{"formula": "F5 Hg1 Zr1", "sg": "P2_1/c, no. 14", "xc": "DFT-r2SCAN", "unit-cell volume (28 atoms) [Å³]": 410.2, "volume per atom [Å³]": 14.65}
{"formula": "La2SnO5", "sg": "Pnma", "xc": "DFT-HSE06", "unit-cell volume [Å³]": 521.0, "number of formula units Z": 4}
{"formula": "Y2O3", "sg": "P21/m", "xc": "MACE-MPA-0 (machine-learned potential)", "unit-cell volume [Å³]": 281.7, "number of atoms in the cell": 20}
{"formula": "Ge2 Hf1 V1", "sg": "Imm2, no. 44", "xc": "DFT-PBEsol", "unit-cell volume [Å³]": 139.3, "number of formula units Z": 2, "volume per atom [Å³]": 17.41}
{"formula": "Ga1 La4 Li1 O8", "sg": "C2/m, no. 12", "xc": "DFT-PBEsol", "unit-cell volume [Å³]": 366.9, "number of formula units Z": 2}
{"formula": "Ru2IrRhCo", "sg": "C2/c", "xc": "PET-OMat-S (machine-learned potential)", "unit-cell volume (Z = 4) [Å³]": 267.9}
{"formula": "Al1 Bi1 O3", "sg": "Cmcm, no. 63", "xc": "DFT-HSE06", "unit-cell volume (Z = 4) [Å³]": 254.0, "volume per atom [Å³]": 12.70}
{"formula": "MgCd4S4Se", "sg": "I-4m2", "xc": "PET-OMAD-S (machine-learned potential)", "unit-cell volume [Å³]": 498.2, "number of formula units Z": 2}
{"formula": "Ge1 Ir1 Si3 V3", "sg": "R3, no. 146", "xc": "DFT-r2SCAN", "unit-cell volume (hexagonal axes, Z = 3) [Å³]": 320.8}
{"formula": "B2 K4 Li1 Na1 P4", "sg": "Cm, no. 8", "xc": "DFT (LDA)", "unit-cell volume [Å³]": 570.8, "number of formula units Z": 2}
{"formula": "CsHTe3", "sg": "P21", "xc": "DFT-r2SCAN", "unit-cell volume (Z = 2) [Å³]": 409.4}
{"formula": "C1 Ca1 N1 Sb1", "sg": "R3m, no. 160", "xc": "PET-OMat-S (machine-learned potential)", "unit-cell volume (hexagonal axes, 12 atoms) [Å³]": 288.9}
{"formula": "Ba1 Rh2 Sn1", "sg": "R-3m, no. 166", "xc": "optB88-vdW", "unit-cell volume (hexagonal axes) [Å³]": 302.4, "number of atoms in the cell": 12}
{"formula": "Dy3 Pb1 Pd2 Y2", "sg": "I-42m, no. 121", "xc": "DFT-r2SCAN", "unit-cell volume [Å³]": 829.4, "number of atoms in the cell": 32}
{"formula": "Mg2 O4 V1", "sg": "C2/m, no. 12", "xc": "OFR2", "unit-cell volume (14 atoms) [Å³]": 157.9, "volume per atom [Å³]": 11.28}
{"formula": "Fe4 Pd4 Pt5", "sg": "I4/m, no. 87", "xc": "DFT-PBEsol", "unit-cell volume [Å³]": 364.0, "number of atoms in the cell": 26, "volume per atom [Å³]": 14.00}
{"formula": "ZrCrIr6", "sg": "P4/mmm", "xc": "DFT-r2SCAN", "unit-cell volume [Å³]": 118.0, "number of formula units Z": 1}
{"formula": "Bi3 In3 Se8", "sg": "R-3m, no. 166", "xc": "r²SCAN+rVV10", "unit-cell volume (hexagonal axes) [Å³]": 1257, "number of formula units Z": 3}
{"formula": "ZrTiNb2Mn8", "sg": "P3m1", "xc": "DFT-r2SCAN", "remark": "doubtful: the cells may be in different spin or electronic states, so their differences needn't come from the stated change", "unit-cell volume [Å³]": 156.6, "number of formula units Z": 1}
{"formula": "As7 In24 O56 P1", "sg": "C2, no. 5", "xc": "DFT-r2SCAN", "unit-cell volume (Z = 2) [Å³]": 1989, "volume per atom [Å³]": 11.30}
{"formula": "Ru2CoNi2Al3", "sg": "R3m", "xc": "DFT-r2SCAN", "unit-cell volume (hexagonal axes) [Å³]": 297.5, "number of formula units Z": 3}
{"formula": "Na3 Sb3 Sn1", "sg": "P2_1/c, no. 14", "xc": "r²SCAN+rVV10", "unit-cell volume [Å³]": 942.5, "number of formula units Z": 4}
{"formula": "Co1 Cu2 O2 S2 Sr2", "sg": "I4/mmm, no. 139", "xc": "DFT-PBEsol", "unit-cell volume [Å³]": 269.2, "number of formula units Z": 2, "volume per atom [Å³]": 14.96}
{"formula": "Ag1 Cu2 Pt1", "sg": "I4/mmm, no. 139", "xc": "DFT-r2SCAN", "unit-cell volume [Å³]": 110.6, "number of formula units Z": 2}